## triclinic Y2SiO7C(100) (P-1, triclinic), O termination above 2 O
r2SCAN results
surface formation energy: 0.94 J m⁻²

## monoclinic HfTeO5(11-2) (C2/c, monoclinic), 2 O termination above O
r2SCAN results
surface formation energy: 0.97 J m⁻²